Compound	Symmetry	Case	Theory	Computed band gap [eV]
TaNbW2S8	Pmm2, No. 25	-	HSE06	0.00
Ca2AgBiTe4	Cmmm	-	HSE06	0.41
Ba16Mn7ZrO32	C2/m, No. 12	-	r2SCAN+U	1.00
TiNbGa2As2	P4mm, No. 99	lattice fixed to that of TiNbSi2As2	HSE06	0.00